Crystal & Space group & Functional & Remark & Magnetic moment [μB/formula unit] \\
\hline
SrCoO2 & Pmn21 & r2SCAN & - & 0.00 \\
In5As4P & P21 & r2SCAN & - & 0.00 \\
Ta2NiSi2 & P4/mbm, tetragonal & r2SCAN & - & 0.00 \\
Sc3RhO6 & R-3 & r2SCAN+rVV10 & - & 0.00 \\
PbMn2F6 & P-31m, trigonal & r2SCAN+U & the magnetic order is undecided & 0.00 \\
CsNbTe3 & P6_3mc, hexagonal & PBE & - & 0.00 \\
SrMgCu & Pnma, orthorhombic & r2SCAN & - & 0.00 \\
zirconium(I) chloride & P-3m1, trigonal & rev-vdW-DF2 & - & 0.00 \\